DFT results

vdW-DF-cx run on nickel trialuminide (C2/m) finished: unit cell volume (8 atoms) = 115.7 Å³
PBE+U run on Ag14Co2O9 (P-3) finished: unit cell volume = 382.0 Å³, number of atoms in the cell = 25, volume per atom = 15.28 Å³
r2SCAN+U run on BaMnO4Sr (I4mm) finished: cell volume V = 192.8 Å³, number of atoms in the cell = 14
r²SCAN run on BeCdZn2Te4 (R3m) finished: unit cell volume (hexagonal axes) = 688.3 Å³, number of atoms in the cell = 24, volume per atom = 28.68 Å³
HSE06 run on RbF3 (R-3m) finished: unit-cell volume (hexagonal axes, 12 atoms) = 299.0 Å³
GGA-PBE run on K3OS2 (P3) finished: cell volume = 326.6 Å³, number of formula units Z = 2
Tersoff (force field) run on GeSi (P2_1) finished: unit cell volume = 237.8 Å³, number of formula units Z = 6
r2SCAN+rVV10 run on rhombohedral Sb2Se3 (R-3m) finished: cell volume V (hexagonal axes) = 408.2 Å³, number of formula units Z = 3